Calculated properties

Task: estimate the r2SCAN result for Sr2CuAu4Sn3 (P-4m2).
Answer: unit cell volume (Z = 1) 238.7 Å³

Task: estimate the r²SCAN+rVV10 result for Y3CBr3 (R-3).
Answer: unit cell volume (hexagonal axes, Z = 6) 1077 Å³